First-principles data

- rhombohedral PdHfF6 (R-3): r2SCAN elastic constant (C15) -6.0 GPa
- rhombohedral Ba2NiAu6Ge (R-3m): r2SCAN electrons per atom (filled shells, Ge 4s) 1.6, band centre from the Fermi level (filled shells, Ge 4s) -9.53 eV, electrons per atom (filled shells, Ge 4p) 3.4, band centre from the Fermi level (filled shells, Ge 4p) -3.98 eV
- monoclinic C6H9InF3NO (P21/c): rVV10 (remark: doubtful: two programs disagree under rVV10) mean electron effective mass 6.50 m_e
- orthorhombic Hf3InP (Cmcm): r2SCAN states at the Fermi level 0.62 per eV per atom
- cubic Tl3PaF8 (Pm-3m): PBE0 formation energy -3.0 eV/atom
- monoclinic Zr3Zn2 (C2/m): r2SCAN plasma frequency 2.01 eV, rms Fermi velocity 2.26 ×10⁵ m/s, resistivity times mean free path 29.4 ×10⁻¹⁶ Ω m², lowest plasma frequency 1.79 eV, highest plasma frequency 2.26 eV, resistivity times mean free path along best axis 24.5 ×10⁻¹⁶ Ω m²
- trigonal Rb3SeS2 (P321): r2SCAN+rVV10 net magnetic moment 0.0 μB/atom
- Sr2Zn(SeO3)3 (P-1): r2SCAN elastic constant (C45) -4.2 GPa, elastic constant (C46) -0.6 GPa, elastic constant (C56) -2.7 GPa
- monoclinic Ga3AlPN3 (Pm): optB88-vdW density of states within about 0.4 eV of the Fermi level 0.040 states/eV per atom
- orthorhombic Y2ZnAs (Amm2): r2SCAN quadrupole coupling size (As) 40.5 MHz, highest NQR line (As) 21.0 MHz
- monoclinic PdCo2Ta4Se12 (C2/m), nanosheet, 2 layers: r2SCAN+D3(BJ) cleavage energy 0.4 J/m2
- rhombohedral Pb5SSe3Te (R3m): PET-OMAD-S (machine-learned potential) lowest optical phonon at the zone centre (negative if imaginary) 30.63 cm⁻¹, mean lattice thermal conductivity at 300 K 1.038 W/(m K), lattice thermal conductivity across the c axis at 300 K 1.013 W/(m K), lattice thermal conductivity along the c axis at 300 K 1.087 W/(m K), mean lattice thermal conductivity at 300 K with a single isotope of each element 1.039 W/(m K)
- trigonal CaMg2Bi2 (P-3m1): r2SCAN+rVV10 shear modulus 26.8 GPa, Young's modulus 65.8 GPa
- orthorhombic NbPdAl (Cmcm): r2SCAN colour CIELAB (L*) 77, colour CIELAB (a*) 3, colour CIELAB (b*) 3, colour CIELAB (C*) 4
- monoclinic Cu2CdSiSTe2Se (Cm), +3.6% shear strain between [100] and [010]: DD-r2SCANH calculated band gap 1.3 eV
- Ga2AsSb (001)/Hf2Si interface: r2SCAN with HSE06 band edges (remark: this method failed its lab check) electron barrier 0.02 eV, hole barrier 0.39 eV
- cubic UNpFeIr (F-43m): r2SCAN absorption of a small sphere in water (400 to 700 nm) 8.2 μm²/μm³, absorption of a small sphere in water (700 to 1350 nm) 2.0 μm²/μm³
- monoclinic C8H12ClNO2 (Cc): r2SCAN+rVV10 shifted to the HSE06 gap refractive index at 589 nm (at 20° from c) 1.55, refractive index at 589 nm (along b) 1.81, refractive index at 589 nm (at 23° from a) 1.90
- Ga2AlAsN2 (P3m1): r2SCAN+SOC density of states within about 0.2 eV of the Fermi level 0.112 states/eV per atom
- InGa3Se6 (Pc): r2SCAN+rVV10 volume 26 Å³/atom
- monoclinic La8Zn2Ga (C2/m): r2SCAN field gradient Vzz (Zn) -2.69 ×10²¹ V/m², field gradient's asymmetry (Zn) 0.46, quadrupole coupling size (Zn) 7.95 MHz, highest NQR line (Zn) 2.30 MHz, field gradient Vzz (Ga) -4.67 ×10²¹ V/m², field gradient's asymmetry (Ga) 0.73
- amorphous HfO2, F at an interstitial site (F_i), mean over sites: HSE06 (remark: this method failed its lab check; a learned potential made the glass) transition level above valence band (0/-1) 0.98 eV, transition level below conduction band (0/-1) 4.64 eV
- In7GeIrO8 (F-43m), at 300 K: r2SCAN frequency below which heat is carried in 100 nm grains (50%) 52 cm-1, frequency below which heat is carried in 100 nm grains (90%) 131 cm-1
- tetragonal BaPt2P2 (P4/nmm): r2SCAN plasma frequency 4.30 eV, rms Fermi velocity 5.36 ×10⁵ m/s, resistivity times mean free path 15.7 ×10⁻¹⁶ Ω m², lowest plasma frequency 1.84 eV, highest plasma frequency 5.10 eV, resistivity times mean free path along best axis 11.5 ×10⁻¹⁶ Ω m²
- orthorhombic Sr2Cu2Sn3 (Cmcm): r2SCAN permittivity at 633 nm (ε1) 6.4, permittivity at 633 nm (ε2) 21
- monoclinic TiGeTe6 (C2/m), hole carriers: r2SCAN + SOC (remark: The undoped crystal's own electrons and holes change the coefficient by 10 μV/K or more up to 10¹⁹ per cm³ at 600 K and up to 10²⁰ at 900 K, and the second set's often at heavier doping and lower temperature too. Those values, of which some even have their sign reversed, hang on the gap, and on giving electrons and holes the same relaxation time. r2SCAN usually makes a gap too narrow. HSE06 gives these bands a gap of 0.48 eV) highest power factor over relaxation time (300 K) 14 ×10¹⁰ W/(m K² s), highest power factor over relaxation time (600 K) 22 ×10¹⁰ W/(m K² s), highest power factor over relaxation time (900 K) 23 ×10¹⁰ W/(m K² s)
- triclinic MgNiP2O7 (P-1): HSE06 sizes of the largest moments within atomic spheres (Ni) 1.73 μB
- cubic MgAu (100) covered by C49 ZrSi2 (010), lattice match 2: r2SCAN+rVV10 work of separation 2.81 J/m², shortest distance across 2.59 Å
- monoclinic Ac3Si2S8I (C2/c), H at an interstitial site (H_i), in the growth that favours it most: r2SCAN+rVV10 with HSE06 band edges formation energy with Fermi level at valence band top (charge +1) -0.40 eV, formation energy with Fermi level at valence band top (charge -1) 4.51 eV
- Zr2IrIn (P4/mmm): r2SCAN states at Fermi level with spin-orbit coupling 0.54 per eV per atom
- AlGaSb2 (001)/YC2 interface: r2SCAN interface energy -0.28 J/m²
- cubic BaSrMgSn (F-43m): r2SCAN colour CIELAB (L*) 80, colour CIELAB (a*) -3, colour CIELAB (b*) -8, colour CIELAB (C*) 8